Calculated properties

## cubic LaTe(100) grown on rock-salt LiF(100)
r²SCAN+rVV10 results
remark: this method failed a lab check: work of separation
ideal work of separation (W_sep): 0.254 J m-2

## RuIn2 in P4/mmm, #123
PBEsol results
formation energy: -0.06 eV per atom

## Cs4PtO4 in C2/m, -1.5% biaxial strain in the (001) plane
SevenNet-0 (machine-learned potential) results
elastic strain energy: 1.996 meV atom⁻¹
average in-plane stress (tensile positive): -0.834 GPa

## full-Heusler Fe2TiSi, vacant Si site, in the growth that favours it most
r²SCAN with HSE06 band edges results
remark: further charges may be stable
formation energy at the VBM for charge state -4: 7.48 eV

## In4AlP3As2 in Imm2, #44, on the lattice of Ga4AlP3As2
PBE0 results
calculated minimum direct energy gap: 2.145 eV

## SnGeSeTe in R3m
WC results
calculated Eg: 0.34 eV

## Na4PbCl6 in Cmcm, #63
r²SCAN shifted to the HSE06 gap + SOC results
n(0): 1.78
ε∞: 3.17
n at 589 nm: 1.83
Δn(λ → ∞): 0.062
birefringence at a wavelength of 589 nm: 0.069
Abbe coefficient: 24

## ordered PtS1.5Se0.5, Te on the S site (site 1 of 3) in a sheet, 16.7% Te
GFN1-xTB (tight binding) results
calculated largest gap near EF: 1.020 eV
calculated energy gap between occupied and unoccupied states: 1.020 eV

## BaPt2Ga5 in Immm, #71
r2SCAN results
remark: metallic, and in good metals electrons carry most of the heat
B/G ratio: 1.73
longitudinal sound velocity vL: 3.74 km s⁻¹
transverse acoustic velocity: 2.14 km s⁻¹
Debye-averaged speed of sound: 2.37 km s⁻¹
Debye temperature: 261 K
theoretical minimum κL: 0.61 W m-1 K-1

## KLi2Bi in Pmmn
rVV10 results
G_Hill: 10.07 GPa
Hill-averaged Young's modulus: 24.88 GPa
highest phonon frequency at q = 0 for the cell used in the calculation: 363.1 cm-1
Poisson's ratio (Hill): 0.235
polycrystalline longitudinal elastic wave velocity vl: 2.791 km s⁻¹
transverse sound velocity vt of the polycrystalline aggregate: 1.643 km s⁻¹

## AgPtF6(112) surface in P-1, #2, F termination above F and 4 F, from the bulk band edges
r2SCAN results
surface ionization energy: 8.31 eV

## Sc2ZrAu3 in P2/m
r2SCAN results
NN Sc–Au separation: 2.86 angstrom
NN Zr–Au separation: 2.97 angstrom

## PtVTe3S in P3m1, #156
v2-sregTM results
DOS within ~0.2 eV of EF: 0.590 states/eV per atom
spin polarisation in the vicinity of the Fermi level: 52.48 %
largest local magnetic moment (spin contribution): 1.794 μB

## F-43m GaAs(110) on Fd-3m Ge(110), fit 2
r²SCAN+rVV10 results
ideal work of adhesion: 1.54 J m-2
minimum distance across the interface: 2.45 angstrom
interface dipole: 0.03 eV

## AgCrHfS4 in P2/m, #10
r2SCAN results
conduction-band effective mass: 0.67 m_0

## Nb2Fe6B in I4/mmm, #139
r2SCAN results
mean Bader atomic volume of niobium: 13.7 Å^3
mean Bader atomic volume of iron: 12.1 Å^3
mean Bader atomic volume of boron: 8.3 Å^3

## TiFe2B4 in Immm, #71
r2SCAN results
mean atomic volume: 8.4 Å3/atom

## CoNi2Zn in Cmmm, #65
r2SCAN results
μ0M: 0.73 T
DOS spin polarization at EF: -58 %

## CuAuGa2O4 in P-6m2, #187
r²SCAN shifted to the HSE06 gap results
n(0): 2.37
ε∞: 5.63
n at 589 nm: 2.51
Δn(λ → ∞): 0.318
birefringence at a wavelength of 589 nm: 0.432
photon energy at which the direct absorption coefficient reaches 1 μm⁻¹: 3.43 eV

## CaAg2HgCl6 in R3, #146
r²SCAN+rVV10 results
formation energy: -1.33 eV per atom

## Mg8NiIn2 in Immm, #71
r2SCAN results
shear elastic modulus: 25.5 GPa
elastic modulus (E): 64.9 GPa
Poisson's ratio: 0.27
density: 3.47 g/cm^3
bulk modulus: 47.2 GPa
universal elastic anisotropy index: 0.61

## MgCdRh8Zn4Sn2 in I4/mmm, #139
LDA results
DOS within ~0.4 eV of EF: 0.376 states/eV per atom

## ZnBe3Se4 in P-43m, #215, Li on the Zn site
r²SCAN with HSE06 band edges results
remark: further charges may be stable
acceptor level (1-/0) above Ev: 0.20 eV
acceptor level (1-/0) below Ec: 3.35 eV

## GaN
LDA results
calculated minimum direct energy gap: 2.122 eV
experiment: band gap = 3.4 eV (wurtzite, at Γ)